DFT results

r2SCAN+rVV10 run on K2Sc2Sb2S (I4/mmm) finished: K 3p orbital occupancy per atom = 6.0, occupied K 3p band centre relative to EF = -14.78 eV, Sc 3d orbital occupancy per atom = 1.8, occupied Sc 3d band centre relative to EF = -2.75 eV, Sb 5s orbital occupancy per atom = 1.7, occupied Sb 5s band centre relative to EF = -8.65 eV
r2SCAN run on Mg3Cu4Al7 (C2/m) finished: Cu 3d orbital occupancy per atom = 9.7, occupied Cu 3d band centre relative to EF = -3.97 eV, Al 3p orbital occupancy per atom = 2.6, occupied Al 3p band centre relative to EF = -3.70 eV
r2SCAN run on BaCu4As3 (P4/mmm) finished: Ba 5p orbital occupancy per atom = 6.0, occupied Ba 5p band centre relative to EF = -13.62 eV, Cu 3d orbital occupancy per atom = 9.7, occupied Cu 3d band centre relative to EF = -3.08 eV, As 4s orbital occupancy per atom = 1.7, occupied As 4s band centre relative to EF = -11.19 eV
r2SCAN+rVV10 run on BaSrPt2As2 (P-3m1) finished: As 4p orbital occupancy per atom = 4.1, occupied As 4p band centre relative to EF = -3.04 eV
r2SCAN+rVV10 run on Sn4AsTe7 (P-3m1) finished: Sn 5s orbital occupancy per atom = 1.7, occupied Sn 5s band centre relative to EF = -6.73 eV, Sn 5p orbital occupancy per atom = 2.2, occupied Sn 5p band centre relative to EF = -4.06 eV, As 4s orbital occupancy per atom = 1.9, occupied As 4s band centre relative to EF = -10.66 eV
r2SCAN run on BaCaLa2Ir (P4/mmm) finished: Ba 5p orbital occupancy per atom = 5.9, occupied Ba 5p band centre relative to EF = -14.47 eV, La 5d orbital occupancy per atom = 2.4, occupied La 5d band centre relative to EF = -1.59 eV, La 4f orbital occupancy per atom = 0.2, occupied La 4f band centre relative to EF = -1.89 eV
r2SCAN+rVV10 run on MgSe (Pm-3n) finished: Se 4p orbital occupancy per atom = 5.4, DOS-weighted average of E − E_VBM over occupied Se 4p states = -1.57 eV
r2SCAN+rVV10 run on Cs3TlTe4 (Immm) finished: Cs 5p orbital occupancy per atom = 6.0, DOS-weighted average of E − E_VBM over occupied Cs 5p states = -8.66 eV, Tl 6s orbital occupancy per atom = 1.9, DOS-weighted average of E − E_VBM over occupied Tl 6s states = -5.19 eV, Tl 6p orbital occupancy per atom = 1.2, Te 5s orbital occupancy per atom = 1.8
r2SCAN run on La2YSbO7 (Imma) finished: La 5d orbital occupancy per atom = 1.1, DOS-weighted average of E − E_VBM over occupied La 5d states = -2.27 eV, La 4f orbital occupancy per atom = 0.2, DOS-weighted average of E − E_VBM over occupied La 4f states = -1.32 eV, Y 4d orbital occupancy per atom = 1.2, DOS-weighted average of E − E_VBM over occupied Y 4d states = -2.17 eV
r2SCAN+rVV10 run on (NH4)2C4O4 (P21/c) finished: N 2p orbital occupancy per atom = 4.2, DOS-weighted average of E − E_VBM over occupied N 2p states = -8.17 eV
r2SCAN run on Pd2PtGa2 (Cmc21) finished: Ga 4p orbital occupancy per atom = 2.0, occupied Ga 4p band centre relative to EF = -4.13 eV
r2SCAN+rVV10 run on Rb3PbCe2S6 (C2/m) finished: Rb 4p orbital occupancy per atom = 6.0, occupied Rb 4p band centre relative to EF = -11.11 eV, Pb 6s orbital occupancy per atom = 1.9, occupied Pb 6s band centre relative to EF = -6.97 eV, Pb 6p orbital occupancy per atom = 1.5, Ce 5d orbital occupancy per atom = 1.9
r2SCAN run on Ag2Hg2Te3O12 (P21/c) finished: Te 5p orbital occupancy per atom = 1.3, DOS-weighted average of E − E_VBM over occupied Te 5p states = -6.57 eV, O 2p orbital occupancy per atom = 5.0, DOS-weighted average of E − E_VBM over occupied O 2p states = -3.59 eV
r2SCAN+rVV10 run on RaTeSe2 (Pm) finished: Te 5s orbital occupancy per atom = 1.9, occupied Te 5s band centre relative to EF = -11.36 eV, Te 5p orbital occupancy per atom = 3.9, occupied Te 5p band centre relative to EF = -3.21 eV, Se 4p orbital occupancy per atom = 4.8, occupied Se 4p band centre relative to EF = -2.65 eV
r2SCAN run on Y4Ni3Rh (Pmm2) finished: Y 4d orbital occupancy per atom = 2.0, occupied Y 4d band centre relative to EF = -2.09 eV, Ni 3d orbital occupancy per atom = 8.9, occupied Ni 3d band centre relative to EF = -1.80 eV, Rh 4d orbital occupancy per atom = 8.5, occupied Rh 4d band centre relative to EF = -2.51 eV
r2SCAN run on V4MoIr5 (P4/mmm) finished: V 3d orbital occupancy per atom = 3.8, occupied V 3d band centre relative to EF = -2.33 eV, Mo 4d orbital occupancy per atom = 5.2, occupied Mo 4d band centre relative to EF = -3.03 eV, Ir 5d orbital occupancy per atom = 7.9, occupied Ir 5d band centre relative to EF = -3.61 eV